Simulation summary

At the DFT-HSE06 level, scheelite-type BaMoO4 (I41/a) (remark: the highest of several in any direction) shows a LO phonon frequency at Γ of 935 1/cm.
According to BLYP, orthorhombic PdSe₂ (remark: it relaxed far from the starting structure; the highest of several in any direction) has a LO phonon frequency at Γ of 228 1/cm.